First-principles data

r²SCAN run on NASICON-type AgO12P3Sn2 (remark: has imaginary modes; without LO-TO splitting) finished: ω_max(Γ) = 1217 cm^-1
r2SCAN+rVV10 run on cubic YZn(100) on top of monoclinic BiVO4(010) finished: shortest distance across the interface = 2.17 Å, interface dipole = -1.92 eV
r²SCAN run on Hf2TiZr4 [C2/m, monoclinic] finished: magnetic moment = 0.00 μB per atom
r²SCAN run on N2Sc3Y [P63/mmc, hexagonal], biaxially strained by -2.4% in the (0001) plane finished: volume per atom = 16.2 Å³ per atom
PBE0-1/3 run on AgF4Y [P4/mmm, tetragonal] finished: photon energy at which the absorption coefficient reaches 10 μm⁻¹ = 9.428 eV, R at 589 nm = 3.839 %, refractive index at a wavelength of 589 nm = 1.487, k (589 nm) = 0.000, refractive index at a wavelength of 193 nm = 1.575, k (193 nm) = 0.000
r2SCAN + SOC run on Ag2BaSe4Sn [I222, orthorhombic], hole transport (remark: The undoped crystal's own electrons and holes change the coefficient by 10 μV/K or more up to 10¹⁸ per cm³ at 600 K and up to 10¹⁹ at 900 K, and the second set's often at heavier doping and lower temperature too. Those values hang on the gap, and on giving electrons and holes the same relaxation time. r2SCAN usually makes a gap too narrow. HSE06 gives these bands a gap of 0.88 eV) finished: Seebeck coefficient α for a doping density of 1e+18/cm³ at 300 K = 374 uV/K, Seebeck coefficient α for a doping density of 1e+19/cm³ at 300 K = 186 uV/K, Seebeck coefficient α for a doping density of 1e+20/cm³ at 300 K = 57 uV/K
r2SCAN's bands fitted to HSE06's (with spin-orbit coupling) run on HfN2Zn [P3m1, trigonal] finished: input bandgap (HSE06+SOC) = 3.30 eV
r2SCAN+rVV10 shifted to the HSE06 gap run on Cs2HfHo2S6 [C2/m, monoclinic] finished: refractive index n for 589 nm light polarised normal to (001) = 2.22, refractive index at 589 nm for light polarized along a = 2.38, n_b(589 nm) = 2.38
r²SCAN run on Ba2LiN4Os [P21/m, monoclinic] finished: E_form = -0.67 eV/atom
HSE06 run on Pt5Ta [C2/m, monoclinic], biaxially strained by +3% in the (001) plane finished: volume per atom = 15.8 Å³ per atom
r2SCAN+U run on MoNiO6Ti [C2/c, monoclinic] (remark: the magnetic order is undecided) finished: maximum on-site magnetic moment = 1.69 Bohr magnetons, saturation magnetisation μ_0M_s = 0.22 T, FM stabilisation energy against the most favourable competing order = 0.0 meV per magnetic atom
r²SCAN run on 4H-elemental silver [P63/mmc, hexagonal] finished: N(E_F) = 0.26 per eV per atom